Computed values

We ran HSE on Ge in C2/m, no. 12 and found that its unit cell volume (2 atoms) is 38.42 Å³. We ran r²SCAN on Ba2 Cr1 Cs1 Te4 in C222₁, no. 20 and found that its unit cell volume is 1288 Å³, its number of formula units Z is 4 and its volume per atom is 40.26 Å³. We ran GGA-PBEsol on Li2CoNiO4 in I-4m2 and found that its conventional cell volume (Z = 2) is 127.5 Å³ and its volume per atom is 7.969 Å³. We ran PET-OMat-S (machine-learned potential) on Zr3V3Au2 in R32 and found that its cell volume (hexagonal axes) is 431.7 Å³ and its number of formula units Z is 3. When C1 Cl6 S1 Sr6 in P4/mmm, no. 123 is calculated with GGA-PBEsol, the cell volume V (Z = 1) is 395.8 Å³. We ran r²SCAN+rVV10 on Br1 I5 Rb6 in C2/m, no. 12 and found that its unit cell volume is 1133 Å³ and its number of atoms in the cell is 24. When SnGeSi2O8 in P1 is calculated with SevenNet-0 (machine-learned potential), the unit cell volume is 198.3 Å³ and the number of atoms in the cell is 12. When Be2Cd2ZnHgS6 in Cm is calculated with r²SCAN, the unit cell volume is 494.6 Å³ and the number of formula units Z is 2. When P1 W1 in P-6m2, no. 187 is calculated with GGA-PBEsol, the cell volume V is 28.50 Å³ and the number of atoms in the cell is 2. When Al1 Ga3 In2 Sb6 in P3m1, no. 156 is calculated with PET-MAD-S 1.6 (machine-learned potential), the unit cell volume (Z = 1) is 372.0 Å³. When Al1 N2 Y1 in P3m1, no. 156 is calculated with r²SCAN, the volume of the conventional unit cell is 56.97 Å³ and the number of atoms in the cell is 4. When AlN in F-43m is calculated with SCAN, the unit cell volume (8 atoms) is 83.10 Å³. When Cs2LiTlF6 in Fm-3m is calculated with r²SCAN, the cell volume (40 atoms) is 673.2 Å³ and the volume per atom is 16.83 Å³. We ran PBE+D3(BJ) on Sb2Se3 in C2/m and found that its unit cell volume (Z = 4) is 522.0 Å³ and its volume per atom is 26.10 Å³. When BaSr3Ir in P21 is calculated with r²SCAN+rVV10, the cell volume is 454.6 Å³, the number of formula units Z is 2 and the volume per atom is 45.46 Å³. We ran PET-OMat-S (machine-learned potential) on Ge2 Pd6 Si1 in P-6, no. 174 and found that its volume of the conventional unit cell (Z = 1) is 136.4 Å³.